1. Ba2(TeO2)(TeO3) in Pm: r2SCAN meta-GGA (remark: signs depend on the cell's orientation) r23 -1.04 pm/V, r42 0.91 pm/V, r13 0.82 pm/V, r53 -0.79 pm/V, r33 0.64 pm/V, r62 -0.42 pm/V
2. CrZrTaO6 in P42nm: r²SCAN+U splitting between the top valence band and the next same-spin band 0.00 eV